We ran r²SCAN on Sn₂Zn₄Ba₃ in C2/m and found that its Sn 5p orbital occupancy per atom is 4.2 and its centre of gravity of the occupied Sn 5p states with respect to the Fermi energy is -1.59 eV. When the W(110)/1L SnSe junction is calculated with r2SCAN+rVV10 with HSE06 band edges (remark: the sheet didn't stay whole; this method failed a lab check: a barrier's change between two contacts, against spectra), the n-type Schottky barrier height is 0.84 eV and the p-type Schottky barrier height is 0.706 eV.